Simulation summary

With r2SCAN+rVV10, we obtain for Ba$_{2}$Sc$_{2}$O$_{5}$ (Pbam) a bulk modulus B of 111 GPa.
With PBEsol, we obtain for Cs$_{2}$Hg$_{3}$Pb$_{2}$S$_{8}$ (P$\bar{1}$) a cell volume per atom of 29.3 Å³/atom.
With r2SCAN, we obtain for Y$_{6}$Mg$_{2}$ON (Fm$\bar{3}$m) a position of the reflectivity dip of 420 nm and a R at the reflectance dip of 44 %.
Calculations on La$_{4}$Ni$_{2}$Cu (Cc) with r2SCAN yield a formation enthalpy of -0.18 eV/atom.
Calculations on KCu$_{2}$H$_{3}$P$_{2}$O$_{8}$F$_{2}$ (C2/m) with HSE06 yield a size of the largest magnetic moment inside any copper atomic sphere of 0.79 Bohr magnetons.
Calculations on Ba$_{4}$SrH$_{10}$ (R$\bar{3}$m) with r2SCAN yield a V$_{zz}$ at the Sr nucleus of -1.31 ×10²¹ V/m², an asymmetry parameter η of the Sr EFG tensor of 0.00, a magnitude of the Sr quadrupole coupling constant of 9.65 MHz and a max. NQR freq. (Sr) of 1.61 MHz.
Calculations on RbAu$_{3}$Si (R3m) ((11$\bar{2}$0) biaxial strain, ε = +1.5%) with PBEsol yield a lowest zone-center optical phonon frequency (negative if imaginary) of 12.47 cm⁻¹.
Calculations on Be$_{2}$CdZn$_{2}$S$_{5}$ (R3m) (at 16 GPa) with HSE06+BSE yield a lowest direct exciton binding energy of 0.288 eV, an energy of the first bright exciton of 3.080 eV and a refractive index at λ = 589 nm from the Bethe–Salpeter equation of 2.488.
Calculations on holes in CuSc5S8 (F-43m) with r2SCAN+SOC (remark: The undoped crystal's own electrons and holes change the coefficient by 10 μV/K or more up to 10¹⁸ per cm³ at 900 K, and the second set's often at heavier doping and lower temperature too. Those values hang on the gap, and on giving electrons and holes the same relaxation time. r2SCAN usually makes a gap too narrow. HSE06 gives these bands a gap of 2.09 eV) yield a thermopower at 900 K for a doping level of 1e+18 cm⁻³ of 272 uV/K, a thermopower at 900 K for a doping level of 1e+19 cm⁻³ of 603 uV/K, a thermopower at 900 K for a doping level of 1e+20 cm⁻³ of 414 uV/K and a thermopower at 900 K for a doping level of 1e+21 cm⁻³ of 215 uV/K.
Calculations on FrYbCdTe3 (Cmcm) with r2SCAN+rVV10 yield an unsigned on-site spin magnetic moment (Yb, w/ SOC) of 0.41 Bohr magnetons.
Calculations on SnPb$_{6}$Si (Amm2) with r2SCAN yield a D(E) averaged from about 0.2 eV below to about 0.2 eV above E$_{F}$ of 0.472 states/eV per atom.
Calculations on the InP/GaPSb (68.75% Sb) heterojunction on a (110) InP substrate with HSE06+SOC yield a valence-band offset (InP minus GaP$_{0.3125}$Sb$_{0.6875}$) of -0.911 eV, a computed energy gap of InP of 1.384 eV and a computed energy gap of GaP$_{0.3125}$Sb$_{0.6875}$ of 0.833 eV.